First-principles data

We ran WC on KRhSSe [R3m] and found that its cell volume V (hexagonal axes, Z = 3) is 254.4 Å³ and its volume per atom is 21.20 Å³. We ran r²SCAN+U on LiFe2F7 [I212121] and found that its cell volume V is 539.6 Å³ and its number of atoms in the cell is 40.